1. vanadium(IV) sulfide in R-3m, rhombohedral: r²SCAN magnon bandwidth 397 meV
2. Cr2SrP2 in I4/mmm, tetragonal: r²SCAN magnon bandwidth 534 meV